Computed values

formula & symmetry & system & method & surface energy [J/m²] \\
\hline
TaTiN$_3$ & Ibca & (111) face & r2SCAN & 1.2 \\